Computed values

When Ca4Co5Fe3O24Sr4 (#1) is calculated with r2SCAN+U, the total magnetic moment per formula unit is 27.00 μB. When GaO4Ta (#88) is calculated with DFT (PBEsol), the magnetic moment per formula unit is 0.00 μB. When AlFeNiTi (#216) is calculated with r2SCAN meta-GGA (remark: doubtful; other calculations of this phase find no net moment), the total spin moment is 1.00 μB per formula unit. We ran r2SCAN meta-GGA on Ca2O4V (#139) (remark: other calculations of this phase find no net moment) and found that its total magnetic moment per formula unit is 0.99 μB. We ran DFT (PBEsol) on As2GeHf3Mo3 (#189) and found that its total magnetic moment is 0.00 μB per formula unit. When Mn3MoN4 (Pmn21) is calculated with HSE06 hybrid DFT, the total spin moment is 0.00 μB/formula unit. We ran r2SCAN+rVV10 on CsHf5S12Sc17Se24 (#10) and found that its total magnetic moment per formula unit is 0.00 μB. We ran r2SCAN meta-GGA on Fe9Nb2Tb (#166) (remark: 4f moments left out) and found that its magnetic moment per formula unit is 18.24 μB. When Be2I6Mn (#72) is calculated with r2SCAN+U, the magnetic moment is 0.00 μB per formula unit. We ran r2SCAN meta-GGA on CuGa2AsTe2 (I-4m2) and found that its total spin moment is 0.00 μB/formula unit. We ran r2SCAN+rVV10 on Au4CsSb2 (#166) and found that its total spin moment is 0.00 μB/formula unit. We ran r2SCAN+rVV10 on Ga4O3 (#14) and found that its net moment is 0.00 μB/formula unit. We ran DFT (PBEsol) on AuCuIn8Mn2 (#89) and found that its magnetic moment is 0.26 μB per formula unit. We ran r2SCAN meta-GGA on B20-type GeMn (remark: other calculations of this phase find no net moment) and found that its magnetic moment per formula unit is 2.52 μB. We ran r2SCAN+U on Cl6CoCsPu (#5) and found that its magnetic moment is 2.00 μB per formula unit. When Ge2Ra3SeSi2 (#62) is calculated with r2SCAN+rVV10, the total magnetization is 0.00 μB per formula unit. We ran mBJ on Ba2LaO6Ru (#2) (remark: another spin order may be lower) and found that its net moment per formula unit is 3.0 μB. We ran r2SCAN meta-GGA on B7BrCo3O13 (#9) and found that its total magnetic moment is 9.00 μB/formula unit. When BNiTa (#62) is calculated with r2SCAN meta-GGA, the magnetic moment is 0.00 μB/formula unit. When Eu2RhSi3 (#191) is calculated with PBE+U, the net magnetic moment is 0.00 μB per formula unit. When Fe2Gd2Mn (#71) is calculated with v2-sregTM (remark: doubtful: the cells may be in different spin or electronic states, so their differences needn't come from the stated change; another spin order may be lower), the magnetic moment is 10.90 μB per formula unit. We ran r2SCAN meta-GGA on Na2CrS2 (Ibam) and found that its magnetic moment is 0.00 μB per formula unit. When CsV7O16 (P-4) is calculated with r2SCAN meta-GGA (remark: the magnetic order is undecided), the total spin moment is 1.94 μB per formula unit. When Bi2Mg4O9 (P-3c1) is calculated with r2SCAN meta-GGA, the net moment is 0.00 μB/formula unit. We ran HSE06+D3 on Cu2LiS4Sb (#82) and found that its magnetic moment is 0.00 μB per formula unit. We ran r2SCAN meta-GGA on Ga8MoNb (#221) and found that its total magnetic moment is 0.75 μB per formula unit. When Lu2Mg7Sn (#123) is calculated with r2SCAN meta-GGA, the net magnetisation per formula unit is 0.00 μB. We ran HSE06 hybrid DFT on Ca2CdBiAs (Cmc21) and found that its magnetic moment per formula unit is 0.00 μB. We ran r2SCAN meta-GGA on Cu2Sn5Yb4 (#59) and found that its total magnetic moment is 0.00 μB per formula unit. We ran r2SCAN+rVV10 on Cr2IrSe5 (#2) and found that its net moment is 5.43 μB/formula unit. When AgGeSbS3 (P21/c) is calculated with r2SCAN meta-GGA, the total spin moment is 0.00 μB/formula unit. We ran HSE06 hybrid DFT on scheelite O4SrW and found that its magnetic moment is 0.00 μB/formula unit.